Calculated properties

| Formula | Space group | Functional | Plasma frequency [eV] | Rms Fermi velocity [×10⁵ m/s] | Resistivity times mean free path [×10⁻¹⁶ Ω m²] | Lowest plasma frequency [eV] | Highest plasma frequency [eV] | Resistivity times mean free path along best axis [×10⁻¹⁶ Ω m²] |
|---|---|---|---|---|---|---|---|---|
| NbPd4Cu2 | P1 | DFT (r2SCAN) | 2.29 | 2.37 | 25.2 | 1.68 | 2.79 | 18.2 |